DFT results

Within PBEsol, La1 Sb2 Ti1 in P4/nmm, No. 129 is found to have a unit cell volume of 204.6 Å³ and a number of formula units Z of 2.
C1 Ga2 O1 in P$\bar{4}$m2, No. 115 was studied in AM05, where its unit cell volume equals 48.43 Å³ and its number of atoms in the cell equals 4.
Al1 Ca1 Li1 O4 Zn1 in I$\bar{4}$, No. 82 was studied in r2SCAN, where its unit cell volume equals 179.8 Å³ and its number of formula units Z equals 2.
B2 Ca1 Cd1 O5 in P1, No. 1 was studied in r²SCANh, where its unit cell volume equals 414.7 Å³ and its number of formula units Z equals 4.
Bi1 Ni5 S4 in P4/mmm, No. 123 was studied in r²SCAN+rVV10, where its unit cell volume (Z = 2) equals 288.8 Å³.
Within r²SCAN+U+rVV10, Ag2CuO4 in I41/a is found to have a unit cell volume of 320.9 Å³, a number of formula units Z of 4 and a volume per atom of 11.46 Å³.
Within r2SCAN, Al6 Ga4 Sn1 in Immm, No. 71 is found to have a unit cell volume (Z = 2) of 392.5 Å³.
Within r2SCAN, CaPd4Bi in F-43m is found to have a unit cell volume of 448.1 Å³, a number of atoms in the cell of 24 and a volume per atom of 18.67 Å³.
Within r2SCAN, Ga2 Ho1 in P6/mmm, No. 191 is found to have a unit cell volume (Z = 1) of 61.11 Å³ and a volume per atom of 20.37 Å³.
Within r2SCAN, Ru1 Sb3 Sr3 in P3m1, No. 156 is found to have a unit cell volume (Z = 11) of 2664 Å³.
Na2 O5 Si1 Zr1 in P2$_{1}$/c, No. 14 was studied in r2SCAN, where its unit cell volume equals 903.6 Å³ and its number of formula units Z equals 8.
Within PBE, Mg2Zr2Se3S2 in P-3m1 is found to have a unit cell volume (Z = 1) of 203.5 Å³.
Within PBEsol, KTlCl2 in R3m is found to have a unit cell volume (hexagonal axes) of 372.2 Å³, a number of atoms in the cell of 12 and a volume per atom of 31.01 Å³.
Pd1 V1 in Pmma, No. 51 was studied in vdW-DF, where its unit cell volume (4 atoms) equals 59.21 Å³ and its volume per atom equals 14.80 Å³.
Within r2SCAN, B1 Br2 Cd2 O3 Rb1 in R32, No. 155 is found to have a unit cell volume (hexagonal axes, Z = 3) of 739.7 Å³.
Ag1 Cu2 Ir1 in P3m1, No. 156 was studied in PET-OMAD-S (machine-learned potential), where its unit cell volume equals 54.04 Å³ and its number of formula units Z equals 1.